Calculations on K5Ge2Se5 [P-1] with the Bethe-Salpeter equation (on r²SCAN's bands) yield a binding energy of the lowest singlet exciton by the Bethe-Salpeter equation of 0.467 eV, a height of the first bright exciton above the lowest singlet of 0.000 meV, a separation of the lowest singlet from the first that isn't dark of 0.000 meV, a best-polarised oscillator strength of the first bright exciton of 2.4 per nm³ and a height of the lowest singlet exciton above the lowest triplet of 344.2 meV.
With the Bethe-Salpeter equation (on r²SCAN's bands), we obtain for C12H14BN [P1] a binding energy of the lowest singlet exciton by the Bethe-Salpeter equation of 0.980 eV, a height of the first bright exciton above the lowest singlet of 0.000 meV, a separation of the lowest singlet from the first that isn't dark of 0.000 meV, a total oscillator strength of the first bright exciton of 0.59 per nm³, a best-polarised oscillator strength of the first bright exciton of 1.8 per nm³ and a height of the lowest singlet exciton above the lowest triplet of 1356.2 meV.
Calculations on MgSnO3 [R3c] with the Bethe-Salpeter equation (on r²SCAN's bands) yield a binding energy of the lowest singlet exciton by the Bethe-Salpeter equation of 0.327 eV, a best-polarised oscillator strength of the first bright exciton of 0.8 per nm³, a total oscillator strength of the first bright exciton of 0.51 per nm³, a separation of the lowest singlet from the first that isn't dark of 0.000 meV and a height of the first bright exciton above the lowest singlet of 0.000 meV.
Calculations on K2(NO3)(N3) [P-421m] with the Bethe-Salpeter equation (on r²SCAN's bands) yield a binding energy of the lowest singlet exciton by the Bethe-Salpeter equation of 2.975 eV, a height of the first bright exciton above the lowest singlet of 1973 meV, a separation of the lowest singlet from the first that isn't dark of 1973 meV, a total oscillator strength of the first bright exciton of 0.73 per nm³, a best-polarised oscillator strength of the first bright exciton of 2.2 per nm³ and a height of the lowest singlet exciton above the lowest triplet of 410.6 meV.
Calculations on BPH₄ [P3₁] with the Bethe-Salpeter equation (on r²SCAN's bands) yield a binding energy of the lowest singlet exciton by the Bethe-Salpeter equation of 1.451 eV, a height of the first bright exciton above the lowest singlet of 0.000 meV, a separation of the lowest singlet from the first that isn't dark of 0.000 meV, a total oscillator strength of the first bright exciton of 2.96 per nm³, a best-polarised oscillator strength of the first bright exciton of 8.9 per nm³ and a height of the lowest singlet exciton above the lowest triplet of 401.6 meV.